Computed values

| Formula | Symmetry | Method | Result |
|---|---|---|---|
| InPdY | No. 62 | r2SCAN meta-GGA | interband ε2 (0.5 eV) 52; interband ε2 (0.75 eV) 45; interband ε2 (1 eV) 39; interband ε2 (1.25 eV) 29; interband ε2 (1.5 eV) 24; interband ε2 (2 eV) 18 |
| NbCu2Ge | No. 123 | r2SCAN meta-GGA | interband ε2 (0.5 eV) 18; interband ε2 (0.75 eV) 18; interband ε2 (1 eV) 23; interband ε2 (1.25 eV) 17; interband ε2 (1.5 eV) 14; interband ε2 (2 eV) 17 |
| CuPd6La2 | No. 12 | r2SCAN meta-GGA | interband ε2 (0.5 eV) 39; interband ε2 (0.75 eV) 35; interband ε2 (1 eV) 31; interband ε2 (1.25 eV) 22; interband ε2 (1.5 eV) 21; interband ε2 (2 eV) 20 |
| Ga2Cu9Sc | No. 166 | r2SCAN meta-GGA | interband ε2 (0.5 eV) 140; interband ε2 (0.75 eV) 68; interband ε2 (1 eV) 49; interband ε2 (1.25 eV) 30; interband ε2 (1.5 eV) 24; interband ε2 (2 eV) 18 |
| In3Ir2Nb3 | No. 189 | r2SCAN meta-GGA | interband ε2 (3 eV) 19; interband ε2 (5 eV) 14 |
| Cu4BaS4 | No. 87 | r2SCAN meta-GGA | interband ε2 (0.5 eV) 36; interband ε2 (0.75 eV) 14; interband ε2 (1 eV) 7.5; interband ε2 (1.25 eV) 9.3; interband ε2 (1.5 eV) 4.3; interband ε2 (2 eV) 1.1 |
| Au3Cu | No. 139 | r2SCAN meta-GGA | interband ε2 (0.5 eV) 106; interband ε2 (0.75 eV) 29; interband ε2 (1 eV) 9.5; interband ε2 (1.25 eV) 4.3; interband ε2 (1.5 eV) 2.2; interband ε2 (2 eV) 5.9 |
| CrPd3S4 | No. 215 | r2SCAN meta-GGA | interband ε2 (0.5 eV) 9.3; interband ε2 (0.75 eV) 1.1; interband ε2 (1 eV) 9.0; interband ε2 (1.25 eV) 11; interband ε2 (1.5 eV) 6.3; interband ε2 (2 eV) 9.2 |
| W2YSi2C | No. 123 | r2SCAN meta-GGA | interband ε2 (3 eV) 14; interband ε2 (5 eV) 8.7 |
| BaPdCuAl | R3m | r2SCAN meta-GGA | interband ε2 (3 eV) 5.0; interband ε2 (5 eV) 3.7 |
| Ir3Ni | No. 187 | r2SCAN meta-GGA | interband ε2 (3 eV) 24; interband ε2 (5 eV) 6.8 |
| Au15Ag2Ba2 | No. 166 | r2SCAN meta-GGA | interband ε2 (0.5 eV) 146; interband ε2 (0.75 eV) 66; interband ε2 (1 eV) 29; interband ε2 (1.25 eV) 20; interband ε2 (1.5 eV) 17; interband ε2 (2 eV) 10 |
| Nb3CS3 | No. 11 | r2SCAN meta-GGA | interband ε2 (3 eV) 9.8; interband ε2 (5 eV) 11 |
| Mg3RhAu | Cmcm | r2SCAN meta-GGA | interband ε2 (3 eV) 12; interband ε2 (5 eV) 3.6 |
| RhRu2Ni2 | No. 12 | r2SCAN meta-GGA | interband ε2 (0.5 eV) 147; interband ε2 (0.75 eV) 123; interband ε2 (1 eV) 100; interband ε2 (1.25 eV) 85; interband ε2 (1.5 eV) 73; interband ε2 (2 eV) 41 |
| Bi2GaIn2 | No. 72 | r2SCAN+rVV10 | interband ε2 (3 eV) 9.8; interband ε2 (5 eV) 2.3 |
| In4IrMg | No. 51 | r2SCAN meta-GGA | interband ε2 (3 eV) 18; interband ε2 (5 eV) 5.9 |
| trinickel boride | No. 62 | r2SCAN meta-GGA | interband ε2 (3 eV) 11; interband ε2 (5 eV) 6.9 |
| Au2Pd5Y | No. 139 | r2SCAN meta-GGA | interband ε2 (3 eV) 13; interband ε2 (5 eV) 7.1 |
| Cd3Y | No. 225 | r2SCAN meta-GGA | interband ε2 (3 eV) 16; interband ε2 (5 eV) 5.4 |
| La3Mg3Ru2 | C2/m | r2SCAN meta-GGA | interband ε2 (0.5 eV) 55; interband ε2 (0.75 eV) 42; interband ε2 (1 eV) 29; interband ε2 (1.25 eV) 26; interband ε2 (1.5 eV) 23; interband ε2 (2 eV) 19 |
| Ga3PdNb12 | No. 47 | r2SCAN meta-GGA | interband ε2 (3 eV) 20; interband ε2 (5 eV) 11 |
| Au2Ni | No. 139 | r2SCAN meta-GGA | interband ε2 (3 eV) 9.8; interband ε2 (5 eV) 5.6 |
| TiRuRh6 | P4/mmm | r2SCAN meta-GGA | interband ε2 (0.5 eV) 138; interband ε2 (0.75 eV) 115; interband ε2 (1 eV) 75; interband ε2 (1.25 eV) 60; interband ε2 (1.5 eV) 55; interband ε2 (2 eV) 48 |
| Pt4RhTa | No. 12 | r2SCAN meta-GGA | interband ε2 (0.5 eV) 124; interband ε2 (0.75 eV) 86; interband ε2 (1 eV) 54; interband ε2 (1.25 eV) 39; interband ε2 (1.5 eV) 33; interband ε2 (2 eV) 27 |
| PbPd2Dy2 | No. 127 | r2SCAN meta-GGA | interband ε2 (0.5 eV) 48; interband ε2 (0.75 eV) 46; interband ε2 (1 eV) 40; interband ε2 (1.25 eV) 23; interband ε2 (1.5 eV) 18; interband ε2 (2 eV) 17 |
| Zn6Sr4F19 | No. 197 | r2SCAN meta-GGA | interband ε2 (3 eV) 0.12; interband ε2 (5 eV) 0.03 |
| CrRu2Sb | No. 225 | r2SCAN meta-GGA | interband ε2 (0.5 eV) 18; interband ε2 (0.75 eV) 17; interband ε2 (1 eV) 18; interband ε2 (1.25 eV) 18; interband ε2 (1.5 eV) 20; interband ε2 (2 eV) 28 |
| GaPdZr6 | No. 200 | r2SCAN meta-GGA | interband ε2 (0.5 eV) 75; interband ε2 (0.75 eV) 64; interband ε2 (1 eV) 53; interband ε2 (1.25 eV) 46; interband ε2 (1.5 eV) 43; interband ε2 (2 eV) 24 |
| CuPtSb | No. 64 | r2SCAN meta-GGA | interband ε2 (3 eV) 11; interband ε2 (5 eV) 7.3 |
| Y4CTe2S | No. 10 | r2SCAN meta-GGA | interband ε2 (0.5 eV) 27; interband ε2 (0.75 eV) 8.1; interband ε2 (1 eV) 9.4; interband ε2 (1.25 eV) 7.4; interband ε2 (1.5 eV) 6.0; interband ε2 (2 eV) 7.7 |
| Al4PdIrNi2 | No. 166 | r2SCAN meta-GGA | interband ε2 (3 eV) 10; interband ε2 (5 eV) 6.8 |